* CoMn2RuN4 in P1: r2SCAN energy above the convex hull 156 meV atom⁻¹, atomisation energy per atom 4.72 eV per atom, D(EF) 0.44 per eV per atom, γ_band 8.24 mJ/(mol K²), theoretical density 6.41 g/cm³
* Zr2CoNi in Amm2: r2SCAN energy above the convex hull 47 meV atom⁻¹, atomisation energy per atom 5.53 eV per atom, D(EF) 0.80 per eV per atom, γ_band 7.52 mJ/(mol K²), theoretical density 7.60 g/cm³
* Sr2RuTaO6 in Fm-3m: r2SCAN energy above the convex hull 20 meV atom⁻¹, atomisation energy per atom 6.24 eV per atom, D(EF) 0.32 per eV per atom, γ_band 7.6 mJ/(mol K²), theoretical density 7.27 g/cm³, spin-orbit-corrected formation energy per atom -2.748 eV per atom
* GdYO2 in R-3m: r2SCAN energy above the convex hull 103 meV atom⁻¹, atomisation energy per atom 6.55 eV per atom, D(EF) 0.21 per eV per atom, γ_band 2.00 mJ/(mol K²), theoretical density 6.33 g/cm³
* Y12Ni6Sb in Im-3: r2SCAN energy above the convex hull 0.0 meV atom⁻¹, atomisation energy per atom 4.61 eV per atom, D(EF) 0.90 per eV per atom, γ_band 40.1 mJ/(mol K²), theoretical density 5.54 g/cm³, spin-orbit-corrected formation energy per atom -0.406 eV per atom
* La2Pd5Cu2Ag in P4/mbm: r2SCAN energy above the convex hull 41 meV atom⁻¹, atomisation energy per atom 4.47 eV per atom, D(EF) 0.31 per eV per atom, γ_band 7.4 mJ/(mol K²), theoretical density 9.69 g/cm³
* Sc2MgNi3 in P4/mmm: r2SCAN energy above the convex hull 52 meV atom⁻¹, atomisation energy per atom 4.30 eV per atom, D(EF) 0.58 per eV per atom, γ_band 8.22 mJ/(mol K²), theoretical density 5.35 g/cm³
* hexagonal epsilon-niobium nitride (NbN): r2SCAN energy above the convex hull 0.0 meV atom⁻¹, atomisation energy per atom 6.94 eV per atom, D(EF) 0.13 per eV per atom, γ_band 0.60 mJ/(mol K²), theoretical density 8.25 g/cm³ [observed: NbN (phase not stated): cohesive energy 347 kcal/mol, Sommerfeld coefficient 2.6 mJ/(mol K²) (low-temperature specific heat); NbN (δ, cubic, B1 (rock-salt), Fm-3m): density 8.2 g/cm³ (directly measured density)]
* BaPdPbSn2 in I4mm: r2SCAN energy above the convex hull 12 meV atom⁻¹, atomisation energy per atom 3.72 eV per atom, D(EF) 0.37 per eV per atom, γ_band 4.40 mJ/(mol K²), theoretical density 8.10 g/cm³, spin-orbit-corrected formation energy per atom -0.628 eV per atom
* TmRh2Ge2 in I4/mmm: r2SCAN energy above the convex hull 9 meV atom⁻¹, D(EF) 0.46 per eV per atom, γ_band 5.45 mJ/(mol K²), theoretical density 10.11 g/cm³
* La5Y in Cmmm: r2SCAN energy above the convex hull 6 meV atom⁻¹, atomisation energy per atom 3.96 eV per atom, D(EF) 1.29 per eV per atom, γ_band 18.24 mJ/(mol K²), theoretical density 5.82 g/cm³
* LaMgGe2 in I41/amd: r2SCAN energy above the convex hull 9 meV atom⁻¹, atomisation energy per atom 4.04 eV per atom, D(EF) 0.23 per eV per atom, γ_band 2.20 mJ/(mol K²), theoretical density 5.59 g/cm³
* MnRh14Zn in Amm2: r2SCAN energy above the convex hull 44 meV atom⁻¹, atomisation energy per atom 5.13 eV per atom, D(EF) 1.19 per eV per atom, γ_band 45.0 mJ/(mol K²), theoretical density 11.8 g/cm³
* Sr4Ag2N in I4/mmm: r2SCAN energy above the convex hull 80 meV atom⁻¹, atomisation energy per atom 2.91 eV per atom, D(EF) 0.44 per eV per atom, γ_band 7.35 mJ/(mol K²), theoretical density 4.48 g/cm³
* TiV2Pt9 in P4/mmm: r2SCAN energy above the convex hull 0.0 meV atom⁻¹, atomisation energy per atom 6.09 eV per atom, D(EF) 0.68 per eV per atom, γ_band 19.2 mJ/(mol K²), theoretical density 17.67 g/cm³, spin-orbit-corrected formation energy per atom -0.638 eV per atom
* PdAg2Zn9 in P-1: r2SCAN energy above the convex hull 35 meV atom⁻¹, atomisation energy per atom 2.05 eV per atom, D(EF) 0.22 per eV per atom, γ_band 6.2 mJ/(mol K²), theoretical density 8.68 g/cm³